Calculated properties

Q: What does DFT-r2SCAN give for SrNbF7 in P21/m, No. 11?
A: The avg. on-site spring constant k of Sr is 96 N/m, the avg. on-site spring constant k of Nb is 698 N/m and the avg. on-site spring constant k of F is 143 N/m.

Q: What does DFT-r2SCAN give for Sr2Cu2ZrS5 in C2/m, No. 12?
A: The avg. on-site spring constant k of Sr is 70 N/m, the avg. on-site spring constant k of Cu is 72 N/m, the avg. on-site spring constant k of Zr is 129 N/m and the avg. on-site spring constant k of S is 116 N/m.

Q: What does DFT-r2SCAN give for LaAl4 in I4/mmm, No. 139?
A: The avg. on-site spring constant k of La is 69 N/m and the avg. on-site spring constant k of Al is 103 N/m.

Q: What does DFT-r2SCAN give for Ba5Tm8Zn4O21 in I4/m, No. 87?
A: The avg. on-site spring constant k of Ba is 110 N/m, the avg. on-site spring constant k of Tm is 251 N/m, the avg. on-site spring constant k of Zn is 180 N/m and the avg. on-site spring constant k of O is 152 N/m.

Task: estimate the DFT-r2SCAN result for Mg2ZnAs2 in P3m1, No. 156.
Answer: avg. on-site spring constant k of Mg 72 N/m, avg. on-site spring constant k of Zn 71 N/m and avg. on-site spring constant k of As 116 N/m

Task: estimate the r²SCAN+rVV10 result for CsBr3 in Pnma, No. 62.
Answer: avg. on-site spring constant k of Cs 29 N/m and avg. on-site spring constant k of Br 54 N/m

Q: What does DFT-r2SCAN give for KAg2PS4 in I-42m, No. 121?
A: The avg. on-site spring constant k of K is 31 N/m, the avg. on-site spring constant k of Ag is 37 N/m, the avg. on-site spring constant k of P is 344 N/m and the avg. on-site spring constant k of S is 140 N/m.

Task: estimate the DFT-r2SCAN result for AgCoS2 in R-3m, No. 166.
Answer: avg. on-site spring constant k of Ag 79 N/m, avg. on-site spring constant k of Co 279 N/m and avg. on-site spring constant k of S 198 N/m

Task: estimate the r²SCAN+U result for NdFe3(BO3)4 in R32.
Answer: avg. on-site spring constant k of Nd 205 N/m, avg. on-site spring constant k of Fe 253 N/m, avg. on-site spring constant k of B 603 N/m and avg. on-site spring constant k of O 330 N/m

Q: What does DFT-r2SCAN give for Bi12SiO20 in I23, No. 197?
A: The avg. on-site spring constant k of Bi is 225 N/m, the avg. on-site spring constant k of Si is 662 N/m and the avg. on-site spring constant k of O is 171 N/m.